At the r2SCAN+rVV10 with HSE06 band edges level, R-3c LaAlO3(11-20) on F-43m CuCl(110) shows a valence-band edge of LaAlO3 above that of CuCl of -1.97 eV and a conduction-band edge of LaAlO3 above that of CuCl of 0.906 eV.

According to r2SCAN+rVV10 with HSE06 band edges, trigonal Si3N4(10-10)/CaBr2(010) has a valence-band edge of Si3N4 above that of CaBr2 of 1.32 eV and a conduction-band edge of Si3N4 above that of CaBr2 of 1.58 eV.

At the r2SCAN+rVV10 with HSE06 band edges level, tetragonal ZrO2(100)/Cs2P3(100) shows a valence-band edge of ZrO2 above that of Cs2P3 of -3.18 eV and a conduction-band edge of ZrO2 above that of Cs2P3 of 1.12 eV.

According to r2SCAN+rVV10 with HSE06 band edges, Rb2PtCl6(111)/SrF2(111) has a valence-band edge of Rb2PtCl6 above that of SrF2 of 1.69 eV and a conduction-band edge of Rb2PtCl6 above that of SrF2 of -4.36 eV.

According to r2SCAN+rVV10 with HSE06 band edges, tetragonal BaTiO3(100)/hexagonal ZnS(10-10) [4H polytype] has a valence-band edge of BaTiO3 above that of ZnS of 0.41 eV and a conduction-band edge of BaTiO3 above that of ZnS of 0.26 eV.

At the r2SCAN+rVV10 with HSE06 band edges level, Sr3Sn2O7(100)/Ge(110), lattice match 2 shows a valence-band edge of Sr3Sn2O7 above that of Ge of -3.45 eV and a conduction-band edge of Sr3Sn2O7 above that of Ge of 0.00689 eV.